Formula	Symmetry	Method	Remark	Result
CaAlSn5	P-3m1	DFT-r2SCAN	-	E_compound − E_competing phases 28 meV atom⁻¹; electronic density of states at the Fermi level N(EF) 0.10 per eV per atom
AlMn₄Ti₅	P4/m	DFT-r2SCAN	-	E_compound − E_competing phases 38 meV atom⁻¹; electronic density of states at the Fermi level N(EF) 0.68 per eV per atom
CoP	P21/c	DFT-r2SCAN	-	E_compound − E_competing phases 57 meV atom⁻¹; electronic density of states at the Fermi level N(EF) 0.34 per eV per atom
BiIn₂P	I4̄2d	r2SCAN+rVV10	with spin-orbit coupling	E_compound − E_competing phases 45 meV atom⁻¹
CuO₆S₂Sr	P2₁	DFT-r2SCAN	-	E_compound − E_competing phases 46 meV atom⁻¹
Ba₆Hf₃MoO₁₈TaTc	Pm	DFT-r2SCAN	-	E_compound − E_competing phases 23 meV atom⁻¹
BiO₆Sc₃	P2₁/c	r2SCAN+rVV10	-	E_compound − E_competing phases 45 meV atom⁻¹
LaNbS₆Sc₂	P2₁/c	r2SCAN+rVV10	-	E_compound − E_competing phases 71 meV atom⁻¹
O₄RbSc₁₅	P6̄m2	DFT-r2SCAN	-	E_compound − E_competing phases 67 meV atom⁻¹; electronic density of states at the Fermi level N(EF) 0.51 per eV per atom
NiS₅TiY	P3	r2SCAN+rVV10	-	E_compound − E_competing phases 72 meV atom⁻¹; electronic density of states at the Fermi level N(EF) 0.13 per eV per atom
GaPt₂Sb	Pmn2₁	r2SCAN+rVV10	with spin-orbit coupling	E_compound − E_competing phases 59 meV atom⁻¹
B₉₀PdTa₄₄	C2/m	DFT-r2SCAN	with spin-orbit coupling	E_compound − E_competing phases 81 meV atom⁻¹